DFT results

Tl3GaAlSb5 [Imm2] by PBEsol => conventional cell volume 667.9 Å³, number of formula units Z 2, volume per atom 33.40 Å³
TiRh4Zn2Ge [P4/mmm] by PBEsol => volume of the conventional unit cell 107.4 Å³, number of atoms in the cell 8
PbGe2Cl6 [C2/m] by PBEsol => conventional cell volume 637.2 Å³, number of formula units Z 2
BaSrGa3 [Cmcm] by r2SCAN => unit-cell volume 595.8 Å³, number of atoms in the cell 20, volume per atom 29.79 Å³
ThPdAl [P-62m] by r2SCAN => volume of the conventional unit cell 192.4 Å³, number of atoms in the cell 9
Ba4Pt2ZnCuSb4 [Imm2] by BEEF-vdW => unit cell volume (Z = 2) 745.6 Å³
Mg2SiSe4 [I-4] by r²SCAN+rVV10 => volume of the unit cell (14 atoms) 352.4 Å³, volume per atom 25.17 Å³
Mg2Zn3CdO6 [Cm] by r2SCAN => unit-cell volume 301.2 Å³, number of formula units Z 2
diamond-cubic Ge [Fd-3m] by rev-vdW-DF2 => volume of the conventional unit cell (8 atoms) 193.9 Å³
Fe3Ni13 [P4/mmm] by r2SCAN => conventional cell volume (Z = 1) 171.5 Å³
LiPbI3 [Pm-3m] by PET-OMAD-S (machine-learned potential) => volume of the unit cell 239.5 Å³, number of atoms in the cell 5
Y6Pt13Al4 [Im-3m] by r2SCAN => cell volume V (Z = 2) 853.8 Å³
NiCo2Te4 [Fd-3m] by PBE => conventional cell volume (Z = 8) 1229 Å³
SrGa2P2 [P6_3/mmc] by PET-OMAD-S (machine-learned potential) => cell volume V 218.5 Å³, number of formula units Z 2, volume per atom 21.85 Å³
Ni5O7 [C2/m] by r²SCAN+U => volume of the unit cell (Z = 4) 479.5 Å³
AuBO2 [I-42d] by r2SCAN => unit cell volume (Z = 4) 151.9 Å³, volume per atom 9.496 Å³